Calculated properties

At the r2SCAN+rVV10 level, Ac(111) [Fm-3m]/NdHg(111) [Pm-3m] shows an interface separation energy of 1.65 J/m², a shortest interatomic distance across the interface of 3.13 angstrom and a contact potential difference of -0.59 eV.